Calculated properties

Cr2GdSi2 (space group I4/mmm) by DFT-r2SCAN → density 6.12 g/cm³, cohesive energy 4.61 eV/atom, states at Fermi level 0.45 per eV per atom
BiMgLa (space group I4/mmm) by DFT-r2SCAN → density 6.95 g/cm³, energy above competing phases 101 meV/atom, states at Fermi level 0.41 per eV per atom
Ti2TaC3 (space group P-3m1) by DFT-PBEsol → density 8.426 g/cm³, mean distance to the nearest neighbour 2.168 Å, lattice constant a 3.080 Å, lattice constant c 7.503 Å, mean distance from the Ta site to its 6 nearest neighbours 2.192 Å
Cs3SrTlSn3 (space group Cmc21) by DFT-r2SCAN → density 4.62 g/cm³, cohesive energy 2.38 eV/atom
Ga2PdBr8 (space group C2/m) by r2SCAN+rVV10 → density 4.31 g/cm³, energy above competing phases 1 meV/atom, cohesive energy 2.80 eV/atom
TiSiS (space group P4/nmm) by DFT-r2SCAN → density 4.02 g/cm³, energy above competing phases 40 meV/atom, cohesive energy 5.17 eV/atom, states at Fermi level 0.22 per eV per atom
Ga2CoGe (space group P42/mnm) by DFT-r2SCAN → density 7.24 g/cm³, cohesive energy 3.56 eV/atom, states at Fermi level 0.53 per eV per atom
Cu3Pd4Mn (space group Im-3m) by DFT-r2SCAN → density 10.23 g/cm³, cohesive energy 4.17 eV/atom, states at Fermi level 0.23 per eV per atom
WH2 (space group P63mc) by DFT-r2SCAN → density 14.76 g/cm³, energy above competing phases 286 meV/atom, cohesive energy 3.93 eV/atom, states at Fermi level 0.23 per eV per atom
AlCuCl4 (space group P-42c) by r2SCAN+rVV10 → density 2.75 g/cm³, energy above competing phases 7 meV/atom, cohesive energy 3.63 eV/atom
SiBr2Cl4 (space group C2) by r2SCAN+rVV10 → density 2.43 g/cm³, cohesive energy 2.89 eV/atom
WTiP2 (space group P63/mmc) by DFT-r2SCAN → density 8.26 g/cm³, energy above competing phases -6 meV/atom, cohesive energy 5.73 eV/atom, states at Fermi level 0.43 per eV per atom
InBiTe3 (space group R3m) by r2SCAN+rVV10 → density 7.08 g/cm³, energy above competing phases 20 meV/atom, cohesive energy 2.86 eV/atom
Y2CaO3Te (space group P42/mnm) by DFT-r2SCAN → density 4.89 g/cm³, energy above competing phases 90 meV/atom, cohesive energy 6.24 eV/atom
perovskite MgNaH3 by DFT-r2SCAN → density 1.52 g/cm³, energy above competing phases -16 meV/atom, cohesive energy 2.26 eV/atom
NaMgAs (space group P4/nmm) by rev-vdW-DF2 → density 2.95 g/cm³